{"formula": "La4Se3O4", "sg": "Amm2, #38", "xc": "r²SCAN", "E_form [eV per atom]": -3.13}
{"formula": "Ni4AlGe3", "sg": "Cm, #8", "xc": "r²SCAN", "E_form [eV per atom]": -0.32}
{"formula": "Ca3RuCu2", "sg": "I4_1/amd, #141", "xc": "r²SCAN", "E_form [eV per atom]": -0.04}
{"formula": "KPuMo2O8", "sg": "P-3m1", "xc": "r²SCAN", "E_form [eV per atom]": -2.51}
{"formula": "Y8Ru2CoNi", "sg": "P422, #89", "xc": "r2SCAN+rVV10", "E_form [eV per atom]": -0.19}
{"formula": "YScAl6", "sg": "P4/mmm", "xc": "GGA-PBEsol", "E_form [eV per atom]": -0.46}
{"formula": "Zr2MnZn", "sg": "P4/mmm, #123", "xc": "r²SCAN", "E_form [eV per atom]": -0.13}
{"formula": "MoCu3S4", "sg": "P-43m, #215", "xc": "r²SCAN", "E_form [eV per atom]": -0.47}
{"formula": "ErWO4Cl", "sg": "C2/m, #12", "xc": "r²SCAN", "E_form [eV per atom]": -2.85}
{"formula": "Ca3Pd2Zn7", "sg": "R-3m, #166", "xc": "r²SCAN", "E_form [eV per atom]": -0.42}
{"formula": "SrPt3P", "sg": "P4mm", "xc": "vdW-DF2", "E_form [eV per atom]": -0.88}
{"formula": "NaTlSn2I6", "sg": "R3, #146", "xc": "r2SCAN+rVV10", "E_form [eV per atom]": -0.71}
{"formula": "CeAuPb", "sg": "P6_3/mmc, #194", "xc": "r²SCAN", "E_form [eV per atom]": -0.69}
{"formula": "Ca7Au3", "sg": "Pbca, #61", "xc": "r²SCAN", "E_form [eV per atom]": -0.59}
{"formula": "In8Ge7O24(CO4)", "sg": "Cm, #8", "case": "spin-paired calculation", "xc": "r²SCAN", "E_form [eV per atom]": -1.75}
{"formula": "Ti3Ta5C4", "sg": "Pmc21", "xc": "r²SCAN", "E_form [eV per atom]": -0.70}
{"formula": "Pd3Cu2Au3", "sg": "Pmmm, #47", "xc": "r²SCAN", "E_form [eV per atom]": -0.10}
{"formula": "In4Sb3P", "sg": "Cm, #8", "xc": "GGA-PBEsol", "E_form [eV per atom]": -0.06}
{"formula": "YW2B6", "sg": "P6/mmm, #191", "xc": "optB88-vdW", "remark": "doubtful: it includes the strain energy of another functional's geometry", "E_form [eV per atom]": -0.30}
{"formula": "Au2SnMoS6", "sg": "P1, #1", "xc": "r2SCAN+rVV10", "E_form [eV per atom]": -0.43}
{"formula": "Hf4ZrVN4", "sg": "Cm", "xc": "HSE", "E_form [eV per atom]": -1.40}
{"formula": "ZnTeO4", "sg": "Pbcn", "xc": "r²SCAN", "E_form [eV per atom]": -1.25}
{"formula": "LaY3TeSe3At4", "sg": "Cm, #8", "xc": "HSE06+D3(BJ)", "E_form [eV per atom]": -1.85}
{"formula": "Sn3Ge3SeS3Te2", "sg": "Cm, #8", "xc": "GGA-PBEsol", "E_form [eV per atom]": -0.29}